DFT results

## ThSi2-type YSi2 [I41/amd, no. 141], substitutional indium on the yttrium site, site fraction 1/10
r²SCAN results
electronic DOS in a window of about ±0.4 eV centered on the Fermi energy: 0.422 states/eV per atom

## BaAu [Pnma], Zn substituting for Au, 1 in 16
vdW-DF3-opt1 results
electronic DOS in a window of about ±0.4 eV centered on the Fermi energy: 0.670 states/eV per atom

## tetragonal W2Nb5 [I4/mmm, no. 139]
MS0 results
electronic DOS in a window of about ±0.4 eV centered on the Fermi energy: 0.972 states/eV per atom

## monoclinic Li2Au2YCa [Cm, no. 8]
r2SCAN+SOC results
electronic DOS in a window of about ±0.4 eV centered on the Fermi energy: 0.549 states/eV per atom
mixing energy relative to CaAuLi and YAuLi in the Imm2 structure: -9.461 meV per atom

## orthorhombic Co5MoTi6 [Immm, no. 71]
mBEEF results
electronic DOS in a window of about ±0.4 eV centered on the Fermi energy: 0.560 states/eV per atom
electron spin polarization in an energy window around EF: 47.46 %
maximum local spin moment: 1.351 Bohr magnetons

## rhombohedral V2O3, substitutional bromine on the oxygen site, site fraction 1/24
r2SCAN+D3(BJ) results
electronic DOS in a window of about ±0.4 eV centered on the Fermi energy: 0.445 states/eV per atom
electron spin polarization in an energy window around EF: 99.06 %
net spin magnetization integrated over the cell: 33 Bohr magnetons
maximum local spin moment: 1.757 Bohr magnetons

## rhombohedral Cu3Co3Pt2 [R-3m, no. 166], periodic 2/2 multilayer
PBEsol results
remark: doubtful
electronic DOS in a window of about ±0.4 eV centered on the Fermi energy: 0.805 states/eV per atom

## Fe5Al8 [I-43m], Hg substituting for Al (11-fold site), 1 in 16
PBEsol results
electronic DOS in a window of about ±0.4 eV centered on the Fermi energy: 0.540 states/eV per atom
electron spin polarization in an energy window around EF: -45.14 %
net spin magnetization integrated over the cell: 15.07 Bohr magnetons
maximum local spin moment: 1.879 Bohr magnetons

## tetragonal Cu2Ta3ZrHf2 [I4mm, no. 107]
BEEF-vdW results
electronic DOS in a window of about ±0.4 eV centered on the Fermi energy: 0.996 states/eV per atom
mixing energy relative to HfZr2Cu and HfTa2Cu in the P4/mmm structure: 32.21 meV per atom

## trigonal GaIn2Ni9N3 [P-3m1, no. 164]
r2SCAN-L results
electronic DOS in a window of about ±0.4 eV centered on the Fermi energy: 0.453 states/eV per atom

## orthorhombic AuF2 [Immm, no. 71]
PBEsol+D3 results
electronic DOS in a window of about ±0.4 eV centered on the Fermi energy: 0.334 states/eV per atom

## CsCl-type CoSi [Pm-3m, no. 221]
mBEEF results
electronic DOS in a window of about ±0.4 eV centered on the Fermi energy: 0.485 states/eV per atom
electron spin polarization in an energy window around EF: -61.25 %
maximum local spin moment: 0.941 Bohr magnetons

## tetragonal V2TaTiGe2 [P4mm, no. 99], substitutional scandium on the tantalum site, site fraction 1/4
MS-B86bl results
electronic DOS in a window of about ±0.4 eV centered on the Fermi energy: 0.491 states/eV per atom

## orthorhombic Al3CuPtRu [Cmmm, no. 65], periodic 2/2 multilayer
PBEsol results
electronic DOS in a window of about ±0.4 eV centered on the Fermi energy: 0.311 states/eV per atom

## monoclinic Si10GeC [Cm, no. 8]
PBEsol results
electronic DOS in a window of about ±0.4 eV centered on the Fermi energy: 0.091 states/eV per atom
polycrystalline shear modulus in the Voigt-Reuss-Hill approximation: 62.23 GPa
Young's modulus (Voigt–Reuss–Hill average): 153.8 GPa
max. Γ phonon freq. (computed cell): 684.6 cm⁻¹
mixing energy relative to Si5C and Si5Ge in the P3m1 structure: -4.755 meV per atom
ν (Hill average): 0.236

## HfCoGe [P-62c]
LDA results
electronic DOS in a window of about ±0.4 eV centered on the Fermi energy: 0.452 states/eV per atom